Computed values

AuAlTe2 (I-42d), temperature: 600, bands: hse06, carriers: electrons, doping: 19 by r2SCAN's bands fitted to HSE06's (with spin-orbit coupling) => HSE06+SOC band gap of the bands used 1.05 eV
GaAlAsP (R3m), temperature: 600, bands: hse06, carriers: holes, doping: 19 by r2SCAN's bands fitted to HSE06's (with spin-orbit coupling) => HSE06+SOC band gap of the bands used 1.83 eV
BaTaNbSe4 (Pbcm), temperature: 600, bands: hse06, carriers: holes, doping: 19 by r2SCAN's bands fitted to HSE06's (with spin-orbit coupling) => HSE06+SOC band gap of the bands used 0.97 eV